First-principles data

- La$_{6}$CoAg$_{2}$ (space group P2$_{1}$/c, monoclinic): r²SCAN principal EFG component V$_{zz}$ at the Co site -4.14 ×10²¹ V/m², Co-site field-gradient asymmetry parameter 0.47, Co quadrupolar coupling constant C$_{Q}$ (absolute value) 42.0 MHz, Co NQR frequency ν$_{NQR}$ (highest line) 8.80 MHz, principal EFG component V$_{zz}$ at the Ag site -3.40 ×10²¹ V/m², Ag-site field-gradient asymmetry parameter 0.89
- K$_{2}$NbOF$_{5}$ (space group I4, tetragonal): r²SCAN principal EFG component V$_{zz}$ at the K site -1.06 ×10²¹ V/m², K-site field-gradient asymmetry parameter 0.55, K quadrupolar coupling constant C$_{Q}$ (absolute value) 1.54 MHz, K NQR frequency ν$_{NQR}$ (highest line) 0.811 MHz, principal EFG component V$_{zz}$ at the Nb site -9.58 ×10²¹ V/m², Nb-site field-gradient asymmetry parameter 0.00
- Pd$_{6}$GaSb$_{2}$ (space group P$\bar{6}$2m, hexagonal): r²SCAN principal EFG component V$_{zz}$ at the Ga site -0.47 ×10²¹ V/m², Ga-site field-gradient asymmetry parameter 0.00, Ga quadrupolar coupling constant C$_{Q}$ (absolute value) 1.96 MHz, Ga NQR frequency ν$_{NQR}$ (highest line) 0.982 MHz, principal EFG component V$_{zz}$ at the Sb site 14.1 ×10²¹ V/m², Sb-site field-gradient asymmetry parameter 0.00
- Ca2Ga3Ge (space group Pmm2): r²SCAN principal EFG component V$_{zz}$ at the Ge site 2.65 ×10²¹ V/m², Ge-site field-gradient asymmetry parameter 0.84, Ge quadrupolar coupling constant C$_{Q}$ (absolute value) 12.6 MHz, Ge NQR frequency ν$_{NQR}$ (highest line) 1.97 MHz